Computed values

[r2SCAN+rVV10] TbMg(100) grown on TlBiS₂(101̄4): minimum interfacial distance = 2.51 Å